Simulation summary

r2SCAN+U run on PaNbMoO6 (P-31c) finished: total magnetic moment = 0.00 μB/formula unit
r2SCAN+D3(BJ) run on Li2IrBr6 (P-31m) (remark: another spin order may be lower) finished: total magnetic moment = 0.98 μB/formula unit
r2SCAN+U run on BaCu(SeO3)2 (C2/c) finished: total magnetic moment = 0.00 μB/formula unit
r2SCAN run on Ca2Rh3Sb (R-3m) finished: total magnetic moment = 0.00 μB/formula unit